crystal; symmetry; functional; result
B1 americium mononitride; -; DFT (r2SCAN); "plasma frequency 3.64 eV; rms Fermi velocity 2.81 ×10⁵ m/s; resistivity times mean free path 10.5 ×10⁻¹⁶ Ω m²; spin polarisation of current 100 %"
Ni2RuZnC; P4/mmm; DFT (r2SCAN); "plasma frequency 1.84 eV; rms Fermi velocity 3.20 ×10⁵ m/s; resistivity times mean free path 52.9 ×10⁻¹⁶ Ω m²; lowest plasma frequency 1.74 eV; highest plasma frequency 2.03 eV; resistivity times mean free path along best axis 44.3 ×10⁻¹⁶ Ω m²"
BaMg2Zn; R3m, rhombohedral; DFT (r2SCAN); "plasma frequency 3.65 eV; rms Fermi velocity 5.12 ×10⁵ m/s; resistivity times mean free path 22.0 ×10⁻¹⁶ Ω m²; lowest plasma frequency 2.44 eV; highest plasma frequency 4.13 eV; resistivity times mean free path along best axis 18.9 ×10⁻¹⁶ Ω m²"
SrY3Fe4O12; Pm; r²SCAN+U; "plasma frequency 1.62 eV; rms Fermi velocity 2.80 ×10⁵ m/s; resistivity times mean free path 53.9 ×10⁻¹⁶ Ω m²; lowest plasma frequency 0.67 eV; highest plasma frequency 2.58 eV; resistivity times mean free path along best axis 22.0 ×10⁻¹⁶ Ω m²"
BaCa3Rh; P1, triclinic; DFT (r2SCAN); "plasma frequency 1.87 eV; rms Fermi velocity 2.71 ×10⁵ m/s; resistivity times mean free path 41.0 ×10⁻¹⁶ Ω m²; lowest plasma frequency 1.48 eV; highest plasma frequency 2.08 eV; resistivity times mean free path along best axis 35.1 ×10⁻¹⁶ Ω m²"
Mn2Ni5As3; Cmc21; DFT (r2SCAN); "plasma frequency 2.71 eV; rms Fermi velocity 2.67 ×10⁵ m/s; resistivity times mean free path 20.2 ×10⁻¹⁶ Ω m²; lowest plasma frequency 1.88 eV; highest plasma frequency 3.36 eV; resistivity times mean free path along best axis 13.2 ×10⁻¹⁶ Ω m²"
Ga2MgZn; P4/mmm, tetragonal; DFT (r2SCAN); "plasma frequency 10.48 eV; rms Fermi velocity 15.5 ×10⁵ m/s; resistivity times mean free path 7.13 ×10⁻¹⁶ Ω m²; lowest plasma frequency 9.93 eV; highest plasma frequency 10.75 eV; resistivity times mean free path along best axis 6.81 ×10⁻¹⁶ Ω m²"
Ir2LaSc2; I4/mmm, tetragonal; DFT (r2SCAN); "plasma frequency 3.49 eV; rms Fermi velocity 4.22 ×10⁵ m/s; resistivity times mean free path 18.1 ×10⁻¹⁶ Ω m²; lowest plasma frequency 3.38 eV; highest plasma frequency 3.72 eV; resistivity times mean free path along best axis 14.7 ×10⁻¹⁶ Ω m²"
Tl4Se2S; Cmcm; r²SCAN+rVV10; "plasma frequency 0.60 eV; rms Fermi velocity 3.39 ×10⁵ m/s; resistivity times mean free path 487 ×10⁻¹⁶ Ω m²; lowest plasma frequency 0.47 eV; highest plasma frequency 0.70 eV; resistivity times mean free path along best axis 381 ×10⁻¹⁶ Ω m²"
AlHfRu2; P4/mmm, tetragonal; DFT (r2SCAN); "plasma frequency 5.20 eV; rms Fermi velocity 5.77 ×10⁵ m/s; resistivity times mean free path 11.4 ×10⁻¹⁶ Ω m²; lowest plasma frequency 5.06 eV; highest plasma frequency 5.27 eV; resistivity times mean free path along best axis 10.1 ×10⁻¹⁶ Ω m²"
Au5Cu2In; I4/mmm, tetragonal; DFT (r2SCAN); "plasma frequency 7.15 eV; rms Fermi velocity 10.8 ×10⁵ m/s; resistivity times mean free path 10.8 ×10⁻¹⁶ Ω m²; lowest plasma frequency 7.10 eV; highest plasma frequency 7.18 eV; resistivity times mean free path along best axis 10.7 ×10⁻¹⁶ Ω m²"
As2CaNi4; P42/mnm, tetragonal; DFT (r2SCAN); "plasma frequency 3.12 eV; rms Fermi velocity 2.66 ×10⁵ m/s; resistivity times mean free path 15.4 ×10⁻¹⁶ Ω m²; lowest plasma frequency 2.89 eV; highest plasma frequency 3.54 eV; resistivity times mean free path along best axis 13.3 ×10⁻¹⁶ Ω m²"
Mn5Te8; P-3m1, trigonal; r²SCAN+rVV10; "plasma frequency 2.74 eV; rms Fermi velocity 4.46 ×10⁵ m/s; resistivity times mean free path 31.8 ×10⁻¹⁶ Ω m²; lowest plasma frequency 2.58 eV; highest plasma frequency 3.04 eV; resistivity times mean free path along best axis 25.8 ×10⁻¹⁶ Ω m²"
NiSi3Sr; I4mm, tetragonal; DFT (r2SCAN); "plasma frequency 4.77 eV; rms Fermi velocity 6.95 ×10⁵ m/s; resistivity times mean free path 15.7 ×10⁻¹⁶ Ω m²; lowest plasma frequency 3.70 eV; highest plasma frequency 5.22 eV; resistivity times mean free path along best axis 13.8 ×10⁻¹⁶ Ω m²"
Y3MgNi2; P4/mmm; DFT (r2SCAN); "plasma frequency 4.54 eV; rms Fermi velocity 4.88 ×10⁵ m/s; resistivity times mean free path 12.3 ×10⁻¹⁶ Ω m²; lowest plasma frequency 4.39 eV; highest plasma frequency 4.62 eV; resistivity times mean free path along best axis 11.7 ×10⁻¹⁶ Ω m²"
Cr3W4; I4/mmm, tetragonal; DFT (r2SCAN); "plasma frequency 3.62 eV; rms Fermi velocity 4.58 ×10⁵ m/s; resistivity times mean free path 19.8 ×10⁻¹⁶ Ω m²; lowest plasma frequency 2.88 eV; highest plasma frequency 3.94 eV; resistivity times mean free path along best axis 16.9 ×10⁻¹⁶ Ω m²"